When RbLaGeS4 in P21 is calculated with r2SCAN+rVV10, the unit cell volume is 382.2 Å³, the number of formula units Z is 2 and the volume per atom is 27.30 Å³.
When Hg2TeI2 in P4_12_12 is calculated with r2SCAN+rVV10, the unit cell volume (20 atoms) is 749.4 Å³.
When PtMo2W in Ama2 is calculated with EAM (force field), the unit cell volume (Z = 4) is 259.8 Å³.
We ran SG4 on Sb2Ga3As5 in Imm2 and found that its unit cell volume is 524.9 Å³, its number of formula units Z is 2 and its volume per atom is 26.24 Å³.
We ran DFT-PBEsol on V2CGe in P63/mmc and found that its unit cell volume (8 atoms) is 92.24 Å³ and its volume per atom is 11.53 Å³.
We ran r2SCAN+rVV10 on Rb2MgPa2Se6 in C2/m and found that its unit cell volume (22 atoms) is 718.5 Å³.
When Cu5Sb in Cmmm is calculated with DFT-r2SCAN, the unit cell volume (12 atoms) is 160.2 Å³.
We ran HISS on AlV2C MAX phase and found that its unit cell volume is 90.90 Å³ and its number of formula units Z is 2.
We ran DFT-r2SCAN on Ca2Ge2Bi in P4/mbm and found that its unit cell volume is 257.4 Å³, its number of atoms in the cell is 10 and its volume per atom is 25.74 Å³.
When AlScN2 in R-3m is calculated with AM05, the unit cell volume (hexagonal axes, 12 atoms) is 116.9 Å³.
We ran MACE-MPA-0 (machine-learned potential) on Zn2STe in R3m and found that its unit cell volume (hexagonal axes) is 598.6 Å³ and its number of formula units Z is 6.
We ran DFT-r2SCAN on PtHf in P4/nmm and found that its unit cell volume is 75.62 Å³ and its number of formula units Z is 2.
When BaAg2TiSe4 in I222 is calculated with DFT-PBEsol, the unit cell volume is 414.3 Å³ and the number of formula units Z is 2.
We ran DFT-r2SCAN on In4Ru in Im-3m and found that its unit cell volume (Z = 2) is 240.3 Å³.
When Pd2O2F3 in C2/c is calculated with DFT-r2SCAN, the unit cell volume (Z = 4) is 318.1 Å³.
We ran DFT-r2SCAN on Ti3NbSi2 in Fmm2 and found that its unit cell volume (Z = 4) is 374.9 Å³.